Si-ended W5Si3-type Mo$_{5}$Si$_{3}$(110)/Ag(001) interface by r²SCAN+rVV10 → work of separation 2.07 J/m², work of adhesion (at most twice the metal's surface energy) 2.07 J/m², contact angle 53 degrees, spacing 1.79 Å
VPt$_{2}$Al$_{4}$ (space group R-3m) by DFT (r2SCAN) → resistivity times mean free path along worst axis 22.9 ×10⁻¹⁶ Ω m², spin polarisation of current -11 %